Computed values

HSE06 with spin–orbit coupling run on alpha-SnO (space group P4/nmm), electrons finished: Seebeck coefficient at 600 K (doping 1e+18 per cm³) = -206 μV/K, Seebeck coefficient at 600 K (doping 1e+19 per cm³) = -251 μV/K, Seebeck coefficient at 600 K (doping 1e+20 per cm³) = -117 μV/K
DFT-r2SCAN run on orthorhombic hafnium niobium carbide HfNb2C2 (space group Immm, no. 71) finished: electrons per atom (filled shells, Hf 5d) = 2.9, band centre from the Fermi level (filled shells, Hf 5d) = -2.89 eV, electrons per atom (filled shells, Nb 4d) = 4.0, band centre from the Fermi level (filled shells, Nb 4d) = -3.12 eV, electrons per atom (filled shells, C 2p) = 3.2, band centre from the Fermi level (filled shells, C 2p) = -4.06 eV